First-principles data

Compound  Symmetry  Method  Remark  Result
tetragonal CsO2  -  BEEF-vdW  -  cell volume 155.8 Å³; number of atoms in the cell 6
Pd4CuAg  C2/m, #12  DFT (r2SCAN)  -  unit-cell volume 178.2 Å³; number of atoms in the cell 12; volume per atom 14.85 Å³
InSbTe2  P4/mmm, #123  DFT (r2SCAN)  -  unit cell volume 123.6 Å³; number of atoms in the cell 4; volume per atom 30.89 Å³
MnFe2Al  Fm-3m, #225  DFT (r2SCAN)  not the ground state  unit cell volume (16 atoms) 198.8 Å³
C16H12N2O8PtS4  P-1, #2  r²SCAN+rVV10  -  cell volume (43 atoms) 473.0 Å³
Cd5Hg3Se6Te2  R3m, #160  DFT (r2SCAN)  -  volume of the unit cell (hexagonal axes, 48 atoms) 1470 Å³
Sc2Co  I4/mcm, #140  PBE+D3  -  unit-cell volume (Z = 4) 214.1 Å³; volume per atom 17.84 Å³
GeSnSeTe  P4/mmm, #123  PET-MAD-S 1.6 (machine-learned potential)  -  conventional cell volume (4 atoms) 109.2 Å³
gamma-TiCu  -  DFT-PBEsol  -  unit cell volume 55.49 Å³; number of formula units Z 2; volume per atom 13.87 Å³
Sc3Pd2Cu  P-3m1, #164  DFT-PBEsol  -  unit cell volume (Z = 2) 206.0 Å³; volume per atom 17.17 Å³
Mo3Cd  Pm-3n, #223  PET-OMat-S (machine-learned potential)  -  unit cell volume (8 atoms) 132.8 Å³; volume per atom 16.60 Å³
Li2BaTe2  Pnma, #62  DFT (r2SCAN)  -  unit cell volume 589.0 Å³; number of atoms in the cell 20
Li3CeBi2  C2/m, #12  PET-OMat-S (machine-learned potential)  -  volume of the conventional unit cell 290.5 Å³; number of atoms in the cell 12
Ge2BiSbSe5  R3m  DFT (LDA)  -  unit cell volume (hexagonal axes, 27 atoms) 664.0 Å³
ZnRuO4  P2/c, #13  DFT (r2SCAN)  -  unit cell volume 127.4 Å³; number of formula units Z 2; volume per atom 10.62 Å³
La2Zn2SbAsO2  P2/m, #10  HSEsol  -  cell volume 322.9 Å³; number of atoms in the cell 16
BiSbO4  I41/a, #88  PBEsol+U  -  cell volume V (Z = 4) 326.5 Å³
LaHfPt2Al  I-4m2  DFT (r2SCAN)  -  conventional cell volume 213.0 Å³; number of formula units Z 2
YTiNbIr2  I-4m2, #119  DFT-PBEsol  -  unit cell volume 194.1 Å³; number of atoms in the cell 10
Ag2Au2Br3Cl5  P1, #1  HSE06+D3(BJ)  -  cell volume (12 atoms) 302.1 Å³
HfZr2CN2  I4mm, #107  SevenNet-l3i5 (machine-learned potential)  -  conventional cell volume (Z = 2) 148.5 Å³; volume per atom 12.38 Å³
Sn2Zn3Te5  I-4m2, #119  r²SCAN+D3(BJ)  -  unit-cell volume (20 atoms) 679.6 Å³
Cu2AlBS4  I-4  DFT (r2SCAN)  -  cell volume 258.4 Å³; number of atoms in the cell 16
Ga2Se5  C2/m, #12  HSE06+D3  -  unit-cell volume (14 atoms) 326.3 Å³